Compound & Symmetry & Functional & Result \\
\hline
Ti-Pt compound TiPt2 & I4/mmm & r2SCAN+D4 & volume of the conventional unit cell (Z = 2) 91.32 Å³ \\
RaMgPH & P3m1 & HSE06 & volume of the unit cell (Z = 1) 90.30 Å³; volume per atom 22.57 Å³ \\
ZnAlPS & Pmn21 & r²SCAN & cell volume V (8 atoms) 159.8 Å³; volume per atom 19.98 Å³ \\
titanium tantalum tungsten nitride (Ti8TaW11N20) & Pm & r²SCAN & cell volume V (Z = 1) 395.6 Å³ \\
MgCdZn4O6 & Cm & PBEsol & cell volume (24 atoms) 300.0 Å³ \\
bismuth mercury telluride (Bi2HgTe3) & P-3m1 & r2SCAN+rVV10 & unit cell volume (12 atoms) 406.0 Å³ \\
HfHgTe2 & P3m1 & PBEsol & volume of the conventional unit cell 124.8 Å³; number of formula units Z 1 \\
aluminum gallium arsenide (AlGaAs2) & Pmn2_1 & PBEsol+D3 & cell volume 182.3 Å³; number of formula units Z 2 \\
Pd1 S1 Te1 & Cc & r2SCAN+rVV10 & volume of the conventional unit cell 256.9 Å³; number of atoms in the cell 12 \\
Zn3WN4 & Pmn21 & r²SCAN & cell volume V (16 atoms) 195.9 Å³ \\
O4 Pb1 Si1 & I4_1md & PET-OMAD-S (machine-learned potential) & cell volume V 264.2 Å³; number of formula units Z 4 \\
lutetium osmium gallium silicide (Lu6Os6Ga16Si) & R3m & r²SCAN & unit cell volume (hexagonal axes) 1512 Å³; number of atoms in the cell 87 \\
BeGeCTe & R3m & rev-vdW-DF2 & unit cell volume (hexagonal axes) 200.9 Å³; number of formula units Z 3 \\
Ag3 Hf3 Hg2 Mg1 Ti3 & Cmm2 & PBEsol & unit cell volume 446.8 Å³; number of formula units Z 2 \\
Nb2MnRh3 & Cmmm & r²SCAN & unit cell volume (12 atoms) 180.1 Å³ \\
zinc niobium fluoride (ZnNbF6) & P-1 & r2SCAN+U & cell volume V 211.8 Å³; number of atoms in the cell 16 \\